compound; symmetry; system; method; remark; result
zinc nickel oxide (Zn₂Ni₁₁O₁₃); No. 71; (011) slab, outermost layer half a plane of O, subsurface Ni, O, Ni, O, Ni, O, Zn, O, Ni, O, Ni, O, Ni, O and Ni, from the bulk band edges; r²SCAN+U; -; valence band maximum below the vacuum level 5.5 eV
Ga₂SrSi₂O₈; No. 62; -; r²SCAN; -; magnetization M 0.0 μB/atom
Na3Tb2TmS6; C2/m; -; HSE; 4f levels left out; computed E_gap 3.2 eV
cesium copper molybdenum sulfide (Cs₂CuMoS₄); No. 70; -; r²SCAN+rVV10; -; largest sphere-integrated spin magnetic moment 0.55 μB
BaIr₂Ga₂ intermetallic; No. 139; -; r²SCAN; -; "Ba 5d projected DOS at the Fermi level (states/eV per Ba atom) 0.20; Ir 5d projected DOS at the Fermi level (states/eV per Ir atom) 0.15; Ga 4s projected DOS at the Fermi level (states/eV per Ga atom) 0.037; Ga 4p projected DOS at the Fermi level (states/eV per Ga atom) 0.21"
ZnInGa₃ intermetallic; No. 107; -; r²SCAN; -; "zz component of the Zn electric-field-gradient tensor in its principal axis system -4.03 ×10²¹ V/m²; Zn-site field-gradient asymmetry parameter 0.02; abs(C_Q) for Zn 11.9 MHz; highest Zn NQR frequency 3.57 MHz; zz component of the In electric-field-gradient tensor in its principal axis system 3.53 ×10²¹ V/m²; In-site field-gradient asymmetry parameter 0.08"
okayamalite (Ca₂SiB₂O₇); -; -; r²SCAN; -; ε_s 9
calcium yttrium selenide (Ca₂YSe₃); No. 164; -; r²SCAN+rVV10; -; "L* value 31; redness (a*) 5; CIELAB b* -20; CIE 1976 a,b chroma 20"
P63/mmc InGaO3(10-10) on P63mc CdS(10-10); -; -; r²SCAN+rVV10; -; "work of interfacial separation 0.71 J/m2; closest atomic contact across the interface 2.27 angstrom; interface dipole -0.40 eV"
Ta2NiRuSn2; I-42d; at 600 K; r²SCAN; -; "a-axis lattice thermal conductivity of a single 100 nm grain 4.2 W/m-K; single-grain lattice thermal conductivity κ_l (b axis, 100 nm grain) 4.2 W/m-K; grain-interior phonon thermal conductivity parallel to c at 100 nm grain size 3.8 W/m-K"
Lu2Ir3Ga; R-3m; -; HSE; -; computed E_gap 0.0 eV
NbRe2C2; R-3m; -; r²SCAN; -; magnetization M 0.0 μB/atom
hafnium titanium selenide (HfTi₄Se₈); No. 166; -; r²SCAN + SOC; -; "magnetic anisotropy energy density -0.071 MJ/m³; MAE -0.031 meV per magnetic atom; spin-only magnetisation 0.05 T"
FeCo (110) on top of Pd₃B (001); -; -; r²SCAN+rVV10; -; "work of interfacial separation 4.01 J/m2; closest atomic contact across the interface 2.05 angstrom; CPD 0.19 eV"
La₂CuZn intermetallic; No. 123; -; r²SCAN; -; "mean Bader basin volume V_Bader of La 25.0 Å3; mean Bader basin volume V_Bader of Cu 25.6 Å3; mean Bader basin volume V_Bader of Zn 26.1 Å3"
cesium manganese zirconium fluoride (CsMnZrF₇); No. 63; -; r²SCAN+U shifted to the HSE06 gap; -; "energy at which direct absorption first reaches 1 per micrometre 7.25 eV; computed absorption onset energy minus bandgap 1.20 eV; energy at which direct absorption first reaches 10 per micrometre 7.35 eV; direct absorption coefficient at 589 nm 0.00 per μm; theoretical maximum power conversion efficiency of a 0.5 μm thick solar cell from direct absorption 0.0 %"
Mg3Pt2Au; P4/mmm; +1.5% biaxial strain in the (110) plane, other dimensions held; HSE; -; computed E_gap 0.0 eV
cobalt ruthenium selenide (CoRuSe₂); No. 115; -; r²SCAN+rVV10; -; "unscreened intraband plasma energy 3.35 eV; smallest principal value of unscreened ħω_p 1.23 eV; lowest-energy plasmon 21.26 eV; fraction of incident sunlight absorbed by an opaque specimen 54 %; luminous transmittance of a 10 nm thick film 27 %; hyperbolic bandwidth 0.63 eV"
tetragonal Cr₂B; -; S substituting for B, 1 in 8; LDA; doubtful: it includes the strain energy of another functional's geometry; ΔE_sub 0.6 eV
UNa₂SiO₆; No. 142; -; r²SCAN; -; "2p orbital population per O atom (occupied states) 4.8; centroid of the occupied O 2p PDOS (E_VBM = 0) -2.32 eV"
Cr₃Co intermetallic; No. 223; -; r²SCAN; -; formation enthalpy 0.3 eV/atom
nickel gallium sulfide (Ni₂GaS₃); No. 9; -; r²SCAN; -; magnetization M 0.0 μB/atom
Ti₃Au intermetallic; No. 139; -; TPSS; doubtful; ⟨v_F⟩ 1.785 10⁵ m/s
Sc₃ZnAl intermetallic; No. 63; -; r²SCAN; -; interstitial electron count per f.u. 0.27